Computed values

We ran r2SCAN on Ac₃Cd₂In₃ intermetallic (space group Cmcm) and found that its total magnetization per formula unit is 0.00 μB. We ran r2SCAN on the calcium cadmium sulfide CaCdS₂ (space group P3m1) and found that its total magnetization per formula unit is 0.00 μB. We ran r2SCAN on KTi₂O₂N (space group P6₃/mmc) and found that its total magnetization per formula unit is 0.00 μB. When the potassium titanium oxide K₂TiO₃ (space group Cc) is calculated with r2SCAN, the total magnetization per formula unit is 0.00 μB. We ran r2SCAN on BaSr7Ti4Tc4O24 (space group P4/mmm) and found that its total magnetization per formula unit is 0.00 μB. We ran r2SCAN on HfCo2Al5 (space group I4/mmm) and found that its total magnetization per formula unit is 0.42 μB. We ran r2SCAN+rVV10 on the potassium chromium neptunium selenide K₂CrNp₂Se₆ (space group C2/m) and found that its total magnetization per formula unit is 10.00 μB. When VSnSe₃Te (space group Pm) is calculated with rev-vdW-DF2, the total magnetization per formula unit is 0.45 μB. When cubic double perovskite BaBiO₃ is calculated with r2SCANh, the total magnetization per formula unit is 0.00 μB. When AcAs (space group Fm-3m) is calculated with HSE06, the total magnetization per formula unit is 0.00 μB. When Mn₂CoIn intermetallic (space group P4mm) is calculated with mTASK (remark: another spin order may be lower), the total magnetization per formula unit is 10.00 μB. We ran PBEsol on the molybdenum palladium selenide Mo₃PdSe₈ (space group R3̄) (remark: another spin order may be lower) and found that its total magnetization per formula unit is 3.59 μB. We ran B3LYP on the sodium scandium titanium oxide NaScTi₁₅O₃₂ (space group Pmm2) and found that its total magnetization per formula unit is 0.00 μB. When Rb4Y3BiO8 (space group P63/mmc) is calculated with r2SCAN+rVV10, the total magnetization per formula unit is 0.00 μB. When Mn₂Co₃Ga intermetallic (space group Immm) is calculated with r2SCAN (remark: the magnetic order is undecided), the total magnetization per formula unit is 8.39 μB. We ran r2SCAN+rVV10 on the strontium lanthanum oxide Sr₂LaO₃ (space group P3̄m1) and found that its total magnetization per formula unit is 0.00 μB.